Computed values

1. C12H16Cl2N4O5 (space group P-1): r2SCAN+rVV10 energy above the hull (EAH) 156 meV atom⁻¹, cohesive energy of the solid 4.72 eV/atom, calculated density 1.64 g cm⁻³
2. CuInxB1−xSe2 (x = 0.125) (space group I-42d), disordered solid solution: DFT (r2SCAN) mixing enthalpy 32.8 meV atom⁻¹, interaction parameter Ω 1.200 eV per shared site, calculated density 5.73 g cm⁻³, relative volume of mixing ΔV_mix/V_Vegard 0.1 %
3. (C2H6)(CH4)(HCl)2(PBrF2) (space group P1): G0W0 from r2SCAN minimum vertical gap from one-shot GW before the excitonic correction 8.76 eV
4. H1 Mn2 N1 (space group I-42d): DFT (r2SCAN) cell volume per atom 10.6 Å³ per atom